Computed values

HSE06 hybrid DFT predicts that H_i–H_i in α-BeO has a metastable (1+/2+) charge transition level above the VBM of 5.54 eV, a metastable (1+/2+) charge transition level below the CBM of 4.04 eV, a metastable (0/1+) charge transition level above the VBM of 2.43 eV, a metastable (0/1+) charge transition level below the CBM of 7.14 eV, a metastable (1-/0) charge transition level above the VBM of 8.56 eV and a metastable (1-/0) charge transition level below the CBM of 1.02 eV.

r2SCAN meta-GGA gives Mg_Hf–Al_Hf in monoclinic HfO2 [P21/c, No. 14] (remark: the host may rearrange around Al_Hf–Mg_Hf(-1)) a metastable (2-/1-) charge transition level above the VBM of 1.22 eV.